Simulation summary

r2SCAN meta-GGA gives Ba2AuSn2 [C2/m] an absorption of a small sphere in water (400 to 700 nm) of 18 μm²/μm³ and an absorption of a small sphere in water (700 to 1350 nm) of 5.8 μm²/μm³. r2SCAN+rVV10 predicts that monoclinic CsKTl₂Cl₄ (cesium potassium thallium chloride) [P2/m, no. 10] has an electrons per atom (filled shells, Tl 6p) of 0.7, an electrons per atom (filled shells, Cl 3p) of 5.6 and a band centre from the valence band top (filled shells, Cl 3p) of -1.71 eV. r2SCAN+rVV10 predicts that trigonal CsLiTcI₆ (cesium lithium technetium iodide) [P312, no. 149] has a Curie Weiss temperature of -27 K. HSE06 hybrid DFT gives monoclinic BaSr₅O₂S₄ [Cm, no. 8] a formation energy of -2.36 eV/atom. r2SCAN meta-GGA gives LiY4Ni3 [I4/mmm] a spin polarisation of the current, negative for the minority spin of 0.00 %, a lowest plasma frequency of any direction of 3.51 eV, a highest plasma frequency of any direction of 4.23 eV, a resistivity times mean free path of 13.5 10⁻¹⁶ Ω m², a resistivity times mean free path, along the best axis of 12.4 10⁻¹⁶ Ω m² and a resistivity times mean free path, along the worst axis of 16.6 10⁻¹⁶ Ω m². HSE06 + spin-orbit coupling gives mobile holes (h⁺) in tetragonal CuHg₂AlS₄ (copper mercury aluminum sulfide) [I4̄, no. 82] a Seebeck coefficient at 900 K (doping 1e+18 per cm³) of 768 μV/K, a Seebeck coefficient at 900 K (doping 1e+19 per cm³) of 572 μV/K, a Seebeck coefficient at 900 K (doping 1e+20 per cm³) of 375 μV/K and a Seebeck coefficient at 900 K (doping 1e+21 per cm³) of 187 μV/K. r2SCAN meta-GGA gives tetragonal CrSnSeF₂ [P4/mmm, no. 123] a nearest neighbours (Cr–F) of 2.04 Å, a nearest neighbours (Cr–Se) of 2.73 Å and a nearest neighbours (Sn–Se) of 2.88 Å. r2SCAN shifted to the HSE06 gap predicts that cubic Rb₂PbCdF₆ (rubidium lead cadmium fluoride) [Fm3̄m, no. 225] has an onset of direct absorption at 10 per μm of 5.71 eV, a direct absorption at 589 nm of 0.00 per μm and an efficiency of an ideal solar cell 0.5 μm thick by direct absorption of 0.0 %. r2SCAN meta-GGA predicts that trigonal AlP₃O₉ [P3̄c1, no. 165] has an electron mass (in the ab plane) of 0.51 m_e and an electron mass (along c) of 0.60 m_e. r2SCAN + spin-orbit coupling predicts that n-type carriers in tetragonal Ba₃Lu₂O₆ (barium lutetium oxide) [I4/mmm, no. 139] has a Seebeck coefficient at 900 K (doping 1e+18 per cm³) of -640 μV/K, a Seebeck coefficient at 900 K (doping 1e+19 per cm³) of -442 μV/K, a Seebeck coefficient at 900 K (doping 1e+20 per cm³) of -243 μV/K and a Seebeck coefficient at 900 K (doping 1e+21 per cm³) of -64 μV/K. r2SCAN meta-GGA predicts that orthorhombic Ca₃BCNCl₂ [Pnma, no. 62] (temperature: 600 K) has a median speed (heat carriers along the best direction) of 2.1 km/s and a median lifetime (heat carriers along the best direction) of 1.7 ps. HSE06 hybrid DFT predicts that In on Al's site in amorphous Al2SiO5 (remark: this method failed its lab check; a learned potential made the glass; HSE06 spreads holes too much in silica; the carrier often lies away from the defect) has a standard deviation over sites of the transition level above valence band (+1/0) of 0.35 eV.